First-principles data

RPBE predicts that ScGaN2 (space group P3m1, No. 156) has a unit-cell volume of 54.40 Å³ and a number of formula units Z of 1.

r2SCAN gives Cs4AuSb (space group C2/c, No. 15) a unit-cell volume (24 atoms) of 1204 Å³.

LDA gives Hf2ThO3I6 (space group Cm, No. 8) a unit-cell volume of 578.5 Å³, a number of formula units Z of 2 and a volume per atom of 24.10 Å³.

PBEsol predicts that ordered Ta0.5Nb0.5Sb (space group Imm2, No. 44) has a unit-cell volume (8 atoms) of 165.4 Å³ and a volume per atom of 20.68 Å³.

r2SCAN gives PrNi2Si2 (space group I4/mmm, No. 139) a unit-cell volume of 158.4 Å³ and a number of atoms in the cell of 10.

r2SCAN gives RuIn3 (space group P42/mnm, No. 136) a unit-cell volume (Z = 4) of 359.8 Å³.

PET-OMat-S (machine-learned potential) predicts that PtZn8 (space group I4/mmm) has a unit-cell volume (18 atoms) of 265.5 Å³.

PBEsol predicts that Co2Be (space group I4/mcm, No. 140) has a unit-cell volume of 110.0 Å³ and a number of atoms in the cell of 12.

HSE06+D3 gives CCl3F3Pb (space group C2/m, No. 12) a unit-cell volume of 818.0 Å³ and a number of atoms in the cell of 32.

r²SCAN+rVV10 gives Re2Sb4O13 (space group P21/c, No. 14) a unit-cell volume of 609.9 Å³ and a number of atoms in the cell of 38.

PBE+D3(BJ) gives diindium monoxide (In2O) (space group Pn-3m, No. 224) a unit-cell volume of 133.2 Å³ and a number of atoms in the cell of 6.

PET-OMAD-S+D3(BJ) (machine-learned potential) gives C10H6Te2 (space group P-1) a unit-cell volume of 419.5 Å³, a number of formula units Z of 2 and a volume per atom of 11.65 Å³.